First-principles data

With PBEsol, we obtain for SnPbSTe [Cm] a cell volume of 900.6 Å³ and a number of formula units Z of 8.

Calculations on SrSnS2 [P21/m] with PBEsol yield a unit-cell volume of 204.9 Å³ and a number of atoms in the cell of 8.

Calculations on the thorium osmium arsenide Th4OsAs3 [P4/nmm] with r2SCAN yield a unit cell volume of 428.5 Å³ and a number of formula units Z of 2.

Calculations on intermetallic ReIr3 [P63/mmc] with r2SCAN yield a volume of the conventional unit cell (Z = 2) of 113.9 Å³.

Calculations on Fe2PdS4 [Cm] with r2SCAN+rVV10 yield a volume of the unit cell (Z = 2) of 227.4 Å³.

With r2SCAN, we obtain for intermetallic LaIr4In6 [P-6m2] a cell volume (11 atoms) of 224.5 Å³ and a volume per atom of 20.41 Å³.

Calculations on Nb4GaSb2 [I4/mcm] with PBEsol yield a unit cell volume of 531.2 Å³ and a number of atoms in the cell of 28.

With PET-OMat-S (machine-learned potential), we obtain for Sr2RhAuC [P4/mmm] a conventional cell volume of 117.3 Å³ and a number of atoms in the cell of 5.

Calculations on the strontium copper antimonide SrCuSb2 [P4/nmm] with OFR2 yield a volume of the unit cell (8 atoms) of 204.9 Å³.

Calculations on N2S3O [Cc] with HSE06+D3(BJ) yield a unit cell volume (24 atoms) of 436.3 Å³.

Calculations on the rubidium indium selenide RbInSe2 [C2/c] with r2SCANh yield a unit-cell volume of 568.3 Å³ and a number of atoms in the cell of 16.

Calculations on Bi3BS6 [Cmc21] with r2SCAN yield a unit-cell volume (40 atoms) of 933.6 Å³.

Calculations on the gallium aluminum phosphide Ga2AlP3 [I-4m2] with PET-OMAD-S (machine-learned potential) yield a cell volume of 242.8 Å³ and a number of formula units Z of 2.

Calculations on the niobium nickel silicide NbNiSi [F-43m] with PBE yield a unit cell volume of 182.1 Å³ and a number of atoms in the cell of 12.

Calculations on Nb3ICl6 [I4/mmm] with r2SCAN+rVV10 yield a volume of the unit cell of 1059 Å³, a number of formula units Z of 4 and a volume per atom of 26.48 Å³.

Calculations on C2O5F2 [P41212] with r2SCAN+rVV10 yield a unit cell volume of 424.1 Å³ and a number of formula units Z of 4.

Calculations on Sn2SiS2Se4 [P3m1] with HSE06+D3 yield a unit cell volume (Z = 1) of 214.2 Å³.

With r2SCAN, we obtain for Al8AsN7 [F-43m] a volume of the unit cell of 750.7 Å³ and a number of formula units Z of 4.

With r2SCAN, we obtain for CaZn(SCN)4 [C2] a conventional cell volume of 560.0 Å³ and a number of formula units Z of 2.

Calculations on the strontium copper ruthenium oxide SrCuRuO6 [C2] with r2SCAN+U yield a volume of the conventional unit cell (Z = 2) of 240.8 Å³ and a volume per atom of 13.38 Å³.

With r2SCAN, we obtain for GaInPAs [Pmm2] a unit cell volume of 193.2 Å³ and a number of formula units Z of 2.

With r2SCAN, we obtain for intermetallic AuSn3 [I-42m] a unit cell volume of 796.8 Å³ and a number of formula units Z of 8.

With r2SCAN, we obtain for the calcium lanthanum palladium germanide CaLaPdGe2 [C2/m] a conventional cell volume of 460.6 Å³, a number of formula units Z of 4 and a volume per atom of 23.03 Å³.

With PET-OMat-S (machine-learned potential), we obtain for Co3NiSi4 [R3] a conventional cell volume (hexagonal axes) of 263.0 Å³, a number of atoms in the cell of 24 and a volume per atom of 10.96 Å³.